First-principles data

crystal & symmetry & method & result \\
\hline
RuCu$_3$Al$_4$ & #123 & MACE-MPA-0 (machine-learned potential) & unit cell volume 106.3 Å³; number of formula units Z 1 \\
tetragonal Sr$_2$NiWO$_6$ & - & r2SCAN+U & unit cell volume 245.8 Å³; number of formula units Z 2 \\
CdSiN$_2$ & #122 & DFT-r2SCAN & unit cell volume 189.1 Å³; number of atoms in the cell 16 \\
orthorhombic SiS$_2$ & #72 & PET-OMAD-S+D3(BJ) (machine-learned potential) & unit cell volume 266.1 Å³; number of formula units Z 4 \\